First-principles data

r²SCAN predicts that Fe4Co5 (I4/mmm) has a width of the energy window where the principal components of Re ε differ in sign of 0.00 eV, a C* (CIE L*C*h) of 3, a lightness in CIE L*a*b* colour space of 76, a CIELAB red–green component of 2, a CIE b* of 1 and a minimum plasma energy over polarizations of 6.85 eV.